According to HSE06, CaSi2Zn2 (I4/mmm, No. 139) (remark: without LO-TO splitting) has a highest zone-center phonon frequency of 459 cm-1.

According to r²SCAN+rVV10, ordered InTe0.5Se0.5 (I4_1/amd, No. 141) has an interband ε2 (0.5 eV) of 34, an interband ε2 (0.75 eV) of 21, an interband ε2 (1 eV) of 6.2, an interband ε2 (1.25 eV) of 2.8, an interband ε2 (1.5 eV) of 1.5 and an interband ε2 (2 eV) of 2.2.

According to r²SCAN, AuCu3Ge (Cmcm, No. 63) has a permittivity at 633 nm (ε1) of -13 and a permittivity at 633 nm (ε2) of 14.

At the r²SCAN+rVV10 level, YbAtF (P4/nmm) shows a field gradient Vzz (At) of -3.13 ×10²¹ V/m², a field gradient's asymmetry (At) of 0.00, a field gradient Vzz (F) of -0.43 ×10²¹ V/m² and a field gradient's asymmetry (F) of 0.00.